r2SCAN gives Pt7In3 (C2/m) (at 5 GPa) a unit-cell parameter a of 14.47 Å, a cell length b of 4.050 Å, a lattice parameter c of 5.676 Å, a ρ of 17.55 g/cm3, a mean nearest-neighbor separation of 2.778 Å and a minimum first-shell coordination distance d_min of Pt of 2.744 Å.